Within r²SCAN+rVV10, AgHI [#12] is found to have an EFG Vzz (I) of 19.4 ×10²¹ V/m², an EFG asymmetry parameter η at the I site of 0.01, an I quadrupolar coupling constant CQ (absolute value) of 323 MHz and a maximum iodine nuclear quadrupole resonance (NQR) frequency of 96.8 MHz.